Calculated properties

crystal  symmetry  method  result
Sc2BiSb  P63/mmc  r2SCAN+rVV10  number of electrons in occupied 5s states per Sb atom 1.6; E$_{F}$-referenced center of mass of the occupied Sb 5s partial DOS -9.54 eV; number of electrons in occupied 5p states per Sb atom 4.1; E$_{F}$-referenced center of mass of the occupied Sb 5p partial DOS -2.69 eV
PbU  I4$_{1}$/amd, #141  r2SCAN  number of electrons in occupied 6d states per U atom 2.5; E$_{F}$-referenced center of mass of the occupied U 6d partial DOS -2.11 eV; number of electrons in occupied 5f states per U atom 3.0; E$_{F}$-referenced center of mass of the occupied U 5f partial DOS -0.66 eV; number of electrons in occupied 6s states per Pb atom 1.4; E$_{F}$-referenced center of mass of the occupied Pb 6s partial DOS -8.59 eV
Ga$_{2}$AgMgSc$_{4}$  R$\bar{3}$m, #166  r2SCAN  number of electrons in occupied 4p states per Ga atom 3.0; E$_{F}$-referenced center of mass of the occupied Ga 4p partial DOS -2.29 eV
PdLa$_{2}$Si  Amm2, #38  r2SCAN  number of electrons in occupied 5d states per La atom 2.0; E$_{F}$-referenced center of mass of the occupied La 5d partial DOS -1.99 eV; number of electrons in occupied 4f states per La atom 0.2; E$_{F}$-referenced center of mass of the occupied La 4f partial DOS -1.57 eV; number of electrons in occupied 4d states per Pd atom 9.2; E$_{F}$-referenced center of mass of the occupied Pd 4d partial DOS -3.43 eV
Sn$_{5}$Ni$_{3}$La$_{2}$  Ibam, #72  r2SCAN  number of electrons in occupied 5d states per La atom 2.3; E$_{F}$-referenced center of mass of the occupied La 5d partial DOS -2.61 eV; number of electrons in occupied 4f states per La atom 0.2; E$_{F}$-referenced center of mass of the occupied La 4f partial DOS -1.72 eV; number of electrons in occupied 3d states per Ni atom 8.9; E$_{F}$-referenced center of mass of the occupied Ni 3d partial DOS -1.96 eV
Pd$_{5}$RhSc$_{4}$  C2/m, #12  r2SCAN  number of electrons in occupied 3d states per Sc atom 1.7; E$_{F}$-referenced center of mass of the occupied Sc 3d partial DOS -2.75 eV; number of electrons in occupied 4d states per Rh atom 8.5; E$_{F}$-referenced center of mass of the occupied Rh 4d partial DOS -2.61 eV; number of electrons in occupied 4d states per Pd atom 9.3; E$_{F}$-referenced center of mass of the occupied Pd 4d partial DOS -3.62 eV
Ta2Nb4C3As3  C2/c  r2SCAN  number of electrons in occupied 5d states per Ta atom 3.9; number of electrons in occupied 4d states per Nb atom 4.1; E$_{F}$-referenced center of mass of the occupied Nb 4d partial DOS -3.80 eV; number of electrons in occupied 2p states per C atom 3.2; E$_{F}$-referenced center of mass of the occupied C 2p partial DOS -4.92 eV; number of electrons in occupied 4s states per As atom 1.5
VZrKF$_{7}$  Pnna, #52  r2SCAN+U  number of electrons in occupied 2p states per F atom 5.6; occupied F 2p band centre relative to the VBM -6.23 eV
HfInNiS$_{3}$  P$\bar{1}$, #2  r2SCAN  number of electrons in occupied 3p states per S atom 4.6; E$_{F}$-referenced center of mass of the occupied S 3p partial DOS -3.92 eV
RbCuVCl6  C2  r2SCAN+U+rVV10  number of electrons in occupied 3p states per Cl atom 5.5; occupied Cl 3p band centre relative to the VBM -2.58 eV
C16H11BrN2O3  P-1  r2SCAN+rVV10  number of electrons in occupied 2p states per C atom 2.7; occupied C 2p band centre relative to the VBM -5.04 eV; number of electrons in occupied 1s states per H atom 0.7; occupied H 1s band centre relative to the VBM -5.77 eV; number of electrons in occupied 2p states per O atom 4.3; occupied O 2p band centre relative to the VBM -4.37 eV
Co$_{4}$MgO$_{8}$  R3m, #160  r2SCAN+U  number of electrons in occupied 3d states per Co atom 7.0; occupied Co 3d band centre relative to the VBM -3.20 eV; number of electrons in occupied 2p states per O atom 5.0; occupied O 2p band centre relative to the VBM -3.17 eV
Sc2Pt2GaGe3  Cm  r2SCAN  number of electrons in occupied 3d states per Sc atom 1.9; E$_{F}$-referenced center of mass of the occupied Sc 3d partial DOS -2.36 eV; number of electrons in occupied 5d states per Pt atom 8.9; E$_{F}$-referenced center of mass of the occupied Pt 5d partial DOS -4.14 eV; number of electrons in occupied 4s states per Ga atom 1.2; E$_{F}$-referenced center of mass of the occupied Ga 4s partial DOS -6.77 eV
In$_{3}$O$_{3}$N  Ima2, #46  r2SCAN  number of electrons in occupied 5s states per In atom 0.6; E$_{F}$-referenced center of mass of the occupied In 5s partial DOS -5.67 eV; number of electrons in occupied 5p states per In atom 0.8; E$_{F}$-referenced center of mass of the occupied In 5p partial DOS -3.96 eV; number of electrons in occupied 2p states per O atom 4.9; E$_{F}$-referenced center of mass of the occupied O 2p partial DOS -3.61 eV
GaHfTe  P4/nmm  r2SCAN  number of electrons in occupied 5s states per Te atom 1.7; E$_{F}$-referenced center of mass of the occupied Te 5s partial DOS -12.05 eV; number of electrons in occupied 5p states per Te atom 4.2; E$_{F}$-referenced center of mass of the occupied Te 5p partial DOS -3.75 eV
Li2InVF6  P1  r2SCAN+U  number of electrons in occupied 2p states per F atom 5.7; occupied F 2p band centre relative to the VBM -4.82 eV
Ca5Cu2Sn5  Immm  r2SCAN  number of electrons in occupied 3d states per Cu atom 9.8; E$_{F}$-referenced center of mass of the occupied Cu 3d partial DOS -2.89 eV; number of electrons in occupied 5s states per Sn atom 1.6; E$_{F}$-referenced center of mass of the occupied Sn 5s partial DOS -7.15 eV; number of electrons in occupied 5p states per Sn atom 3.6; E$_{F}$-referenced center of mass of the occupied Sn 5p partial DOS -1.94 eV
Ag$_{4}$PdLa  F$\bar{4}$3m, #216  r2SCAN  number of electrons in occupied 4d states per Ag atom 9.8; E$_{F}$-referenced center of mass of the occupied Ag 4d partial DOS -5.14 eV
Cd$_{2}$V$_{2}$O$_{7}$ (cadmium pyrovanadate)  P$\bar{1}$, #2  r2SCAN  number of electrons in occupied 4d states per Cd atom 9.9; occupied Cd 4d band centre relative to the VBM -5.98 eV; number of electrons in occupied 3d states per V atom 2.9; occupied V 3d band centre relative to the VBM -2.98 eV; number of electrons in occupied 2p states per O atom 4.9; occupied O 2p band centre relative to the VBM -2.03 eV